Calculated properties

formula; symmetry; theory; isochoric specific heat capacity (298 K) [J g⁻¹ K⁻¹]
SrCu3Sn4O12; Im-3, #204; r²SCAN; 0.408
Fr2VCl6; I4/mmm, #139; r2SCAN+U+rVV10; 0.299
RbP4N7; Pnma, #62; r²SCAN; 0.554
CsAu3S2; P-3m1, #164; r2SCAN+rVV10; 0.178
In2Se5; Cc, #9; r2SCAN+rVV10; 0.268
FeAsO4; P-1, #2; r2SCAN+U; 0.550
Ca2Mg2As2O; I4/mmm; r²SCAN; 0.533
LaScGe2O7; C2, #5; r²SCAN; 0.465
CsAlSiO4; Pna2_1, #33; r²SCAN; 0.473
K2Sc2SnS6; C2/m, #12; r2SCAN+rVV10; 0.525
SrHfTe3; C2/m, #12; r2SCAN+rVV10; 0.188
RbCO2N5; Cc, #9; r²SCAN; 0.631
CaCr2O7; P2_1, #4; r²SCAN; 0.699
BaTiO3; C2/c, #15; r²SCAN; 0.424
Rb3V5O14; P31m; r²SCAN; 0.561
C8H10CoN4O6S2; P-1, #2; r2SCAN+rVV10; 0.897
defect chalcopyrite ZnGa2Te4; I-4, #82; r2SCAN+rVV10; 0.235
SrAcAl3O7; Cmm2, #35; r²SCAN; 0.422
GaCrO3; C2/c, #15; r2SCAN+U; 0.523
Al4CON2; I-42m, #121; r²SCAN; 0.762
Mn2CrO4; C2/c, #15; r2SCAN+U; 0.583
NaTbSe2; R-3m, #166; r2SCAN+rVV10; 0.283
Ca2BiO2(AsO4); Cmc2_1, #36; r²SCAN; 0.425
GaSnON; Pca2_1, #29; r2SCAN+rVV10; 0.353
K2Na4Be2O5; P4_2/mnm, #136; r²SCAN; 0.945
YCuSeS; P3m1, #156; r²SCAN; 0.356
Ba2HfTe2S2; I4/mmm; r2SCAN+rVV10; 0.216
ZnBeS2; R3m, #160; r²SCAN; 0.596
AgSbO3; C2/m, #12; r²SCAN; 0.348
CaIn2TiO6; R3, #146; r²SCAN; 0.474
Sr2Co(BO3)2; C2/m; r2SCAN+U; 0.537
Ag2Cr2O7; C2/m; r²SCAN; 0.484